Simulation summary

Formula	Symmetry	Method	Result
monoclinic CaHgCl₄	No. 14	r²SCAN+rVV10	unit cell volume 321.8 Å³; number of atoms in the cell 12; volume per atom 26.82 Å³
Mg2Pd3Si	R-3m	SG4	unit cell volume (hexagonal axes) 283.3 Å³; number of atoms in the cell 18
orthorhombic CaB₂S₄	No. 66	SevenNet-0 (machine-learned potential)	unit cell volume 505.0 Å³; number of atoms in the cell 28; volume per atom 18.04 Å³
In2Al3GaN6	Pm	GGA-PBEsol	unit cell volume 145.2 Å³; number of atoms in the cell 12; volume per atom 12.10 Å³
triclinic Li₇Nb₁₂O₂₄	No. 2	r²SCAN	unit cell volume 468.3 Å³; number of atoms in the cell 43; volume per atom 10.89 Å³
orthorhombic C₆H₃I₃	No. 19	HSE06+D3	unit cell volume 956.5 Å³; number of atoms in the cell 48; volume per atom 19.93 Å³
trigonal MgRh₂Pb₂	No. 164	r²SCAN	unit cell volume 101.2 Å³; number of formula units Z 1; volume per atom 20.25 Å³
tetragonal NaClF	No. 139	r²SCAN-L	unit cell volume (12 atoms) 201.7 Å³; volume per atom 16.81 Å³
tetragonal Ir₈Pd	No. 139	GGA-PBEsol	unit cell volume 254.3 Å³; number of atoms in the cell 18; volume per atom 14.13 Å³
ZrRuCoGa	F-43m	r²SCAN	unit cell volume 232.0 Å³; number of atoms in the cell 16
monoclinic Co₂ScAl₃O₈	No. 4	r²SCAN+U	unit cell volume 281.1 Å³; number of atoms in the cell 28
tetragonal SrPbO₂	No. 123	GGA-PBEsol	unit cell volume 68.22 Å³; number of formula units Z 1